half-Heusler RuNbSb (space group F-43m) by HSE06+SOC → S (undoped, τ ∝ 1/DOS, 600 K) -775 μV K⁻¹, S (undoped, τ ∝ 1/DOS, 900 K) -525 μV K⁻¹